Computed values

At the r2SCAN meta-GGA level, orthorhombic Pd2RhGe (Fmmm) shows a palladium 4d occupation number per atom of 9.3, a barycentre of the filled part of the Pd 4d band referenced to the Fermi energy of -3.17 eV, a rhodium 4d occupation number per atom of 8.4, a barycentre of the filled part of the Rh 4d band referenced to the Fermi energy of -2.44 eV, a germanium 4s occupation number per atom of 1.4 and a barycentre of the filled part of the Ge 4s band referenced to the Fermi energy of -9.38 eV.
At the r2SCAN meta-GGA level, triclinic MgIn2(BO3)2 (P-1) (temp. 300 K) shows a median phonon mean free path for heat conduction of 20 nm, a median vg (heat carriers) of 2.5 km/s and a median τ of heat-carrying phonons of 7.2 ps.
At the r2SCAN + spin-orbit coupling level, trigonal TlCr(SO4)2 (P-3) shows an orbital moment of Cr for c-axis magnetisation of -0.028 μB and a Cr orbital moment for magnetization along the a axis of -0.028 μB.
According to RPA@r2SCAN, NiTa (P4/nmm) has a ΔEf of -0.2 eV/atom.
At the r2SCAN meta-GGA level, tetragonal MgMnGa2 (P4/mmm) shows a plasma frequency of 5.38 eV, a vF,rms of 7.69 ×10⁵ m/s, a resistivity–mean free path product (ρλ) of 13.9 ×10⁻¹⁶ Ω m², a minimum plasma energy ħω_p of 4.33 eV, a maximum plasma frequency of 5.83 eV and a ρλ product along the best axis of 12.1 ×10⁻¹⁶ Ω m².
At the HISS level, As substituting for Se (site 2 of 2) in Ti3S4Se2 (P3m1) (1 in 8) shows a DOS near EF (about ±0.4 eV) of 0.093 states/eV per atom.
At the r2SCAN meta-GGA level, Mo3S3Br (R-3) shows a ρλ figure of merit along the worst transport axis of 42.6 ×10⁻¹⁶ Ω m².
At the r2SCAN meta-GGA level, monoclinic TlIn4S5Br (P2_1/m) shows an electric field gradient Vzz at Tl of -5.13 ×10²¹ V/m², an asymmetry parameter of the electric field gradient at Tl of 0.24, an electric field gradient Vzz at Br of -12.0 ×10²¹ V/m², an asymmetry parameter of the electric field gradient at Br of 0.23, a magnitude of the Br quadrupole coupling constant of 89.8 MHz and a highest zero-field quadrupole resonance frequency of the Br nuclei of 45.3 MHz.
According to r2SCAN+rVV10, Cs2Au2TiTe4 (C222) has a conduction-band effective mass of 0.74 m_0.
At the r2SCAN shifted to the HSE06 gap level, tetragonal Sr2SmCu2TaO8 (P4/mmm) (remark: 4f levels left out) shows a photon energy at which the direct absorption coefficient reaches 1 μm⁻¹ of 3.18 eV, a calculated absorption threshold measured from the band-gap energy of 0.31 eV, a photon energy at which the direct absorption coefficient reaches 10 μm⁻¹ of 3.21 eV, a 589 nm absorption coefficient due to k-conserving transitions of 0.00 per μm and a theoretical maximum power conversion efficiency of a 0.5 μm thick solar cell from direct absorption of 2.6 %.
According to r2SCAN meta-GGA, tetragonal Y2MgPd9 (P4/mmm) has a reflectance (λ = 450 nm) of 58 %, a reflectance (λ = 550 nm) of 51 %, a reflectance (λ = 633 nm) of 43 % and a reflectance (λ = 650 nm) of 43 %.
At the DFT (PBEsol) level, the (100) surface of MgZn2SSe2 (I-4m2) (9.9 Å film) shows a surface ionization energy of 5.9 eV.
According to r2SCAN meta-GGA, Pd5SbP (P4/mmm) has an avg. imaginary dielectric constant from band-to-band transitions (800–2500 nm) of 25.4, an average C_abs/V of a small sphere in water (λ = 700–1350 nm) of 6.7 μm² per μm³ and an average C_abs/V of a small sphere in water (λ = 400–700 nm) of 16.4 μm² per μm³.
According to r2SCAN + spin-orbit coupling, holes in rhombohedral AgRhSe2 (R-3m) (remark: The undoped crystal's own electrons and holes change the coefficient by 10 μV/K or more up to 10¹⁸ per cm³ at 300 K, up to 10²⁰ at 600 K and up to 10²⁰ at 900 K, and the second set's often at heavier doping and lower temperature too. Those values, of which some even have their sign reversed, hang on the gap, and on giving electrons and holes the same relaxation time. r2SCAN usually makes a gap too narrow. HSE06 gives these bands a gap of 0.70 eV) has an absolute Seebeck coefficient S(T = 900 K) at doping level N = 1e+18 cm⁻³ of -228 μV K⁻¹, an absolute Seebeck coefficient S(T = 900 K) at doping level N = 1e+19 cm⁻³ of -212 μV K⁻¹, an absolute Seebeck coefficient S(T = 900 K) at doping level N = 1e+20 cm⁻³ of 66 μV K⁻¹ and an absolute Seebeck coefficient S(T = 900 K) at doping level N = 1e+21 cm⁻³ of 171 μV K⁻¹.
At the DFT-LDA level, Sn6SiO8 (F-43m) shows a ΔEf of -1.8 eV/atom.
At the HSE06 hybrid DFT level, the (110) surface of Sc2Ti2O7 (C2/m) (ending in O over O and Sc, from the bulk band edges) shows a surface ionization energy of 8.8 eV.
At the r2SCAN meta-GGA level, Co24Pt5 (I4/m) shows a highest magnetic moment on any atom of 2.07 μB, a net magnetization of 1.64 T, an absolute spin polarisation at the Fermi level of 73 % and an energy gain of the FM state over the most stable alternative spin configuration of 57 meV per magnetic atom.
According to r2SCAN meta-GGA, a (111)-oriented surface of cubic NbCoRuZn (F-43m) (Zn termination above Ru and, on the other side, Co termination above Nb) has an average surface energy of 2.65 J/m2 and a mean direction-averaged surface stress (tensile positive) of -0.4 N/m.
According to r2SCAN-L, Ti3NbC2N2 (Cmmm) has a ΔEf of -1.4 eV/atom.
According to r2SCAN meta-GGA, rhombohedral Ca4Ga2Al (R-3m) has a DOS near EF (about ±0.2 eV) of 0.458 states/eV per atom.
At the r2SCAN+SOC level, a (110)-oriented surface of tetragonal Y2CuGa (P4/mmm) (12.1 Å thick film) shows a γ_surf of 1.1 J/m2.
At the DFT (PBEsol) level, α-TeO2 shows a static k value of 26. In the lab, it shows a static permittivity of 23.44 (paratellurite, single crystal, 300 K).
According to r2SCAN with HSE06 band edges, an Al_Zn center in tetragonal BeZnSi2P4 (I-4) has a trap level Et − Ev (+/0) of 1.92 eV and a trap depth Ec − Et (+/0) of 0.05 eV.
According to r2SCAN meta-GGA, the V 2p core level of V8Au (I4/mmm) (reference: vanadium, in space group 229) has a core-level binding energy referenced to the Fermi level of 512.27 eV, a XPS chemical shift of 0.17 eV, a core-level shift excluding final-state screening of 0.12 eV and a core-hole screening contribution to the binding energy shift of 0.06 eV.